DFT results

We ran HSE on PbCdSeTe (R3m) (+3% uniaxial strain along [11-20]) and found that its calculated lowest direct band-gap energy E_dir is 1.316 eV. When tetragonal BaAuSn3 (I4mm, #107) is calculated with GGA-PBE, the crystallographic density Dx is 7.80 g/cm^3, the energy relative to competing phases is -30 meV/atom, the E_coh per atom is 3.42 eV/atom and the density of states at the Fermi level is 0.30 per eV per atom. We ran r²SCAN on BaGeF6 (R-3m) and found that its centroid of the occupied Ba p-projected density of states is -8.51 eV. We ran r2SCAN+rVV10 on cubic Rb2LiInBr6 (Fm-3m, #225) and found that its crystallographic density Dx is 4.19 g/cm^3, its energy relative to competing phases is 13 meV/atom and its E_coh per atom is 3.05 eV/atom. We ran GGA-PBE on Cs2GeSe3 (C2/m) and found that its calculated bandgap is 1.64 eV. We ran r²SCAN on half-Heusler LaPtBi (F-43m) and found that its net magnetic moment μ is 0.00 μ_B/atom. We ran LDA on tetragonal Sc2Au (I4/mmm, #139) and found that its largest local moment is 0.28 Bohr magnetons, its spontaneous magnetization is 0.19 T, its abs(P(EF)) is 0.0 % and its lowest energy among non-FM spin configurations, referenced to FM is 7 meV per magnetic atom. When Cs2LiTlF6 (Fm-3m) is calculated with r²SCAN, the cell volume per atom is 16.8 Å³/atom.